V2Ni8Ge (C2/m) by DFT (r2SCAN) => real part of the dielectric constant at a wavelength of 633 nm -2.2, imaginary permittivity ε″ at 633 nm 34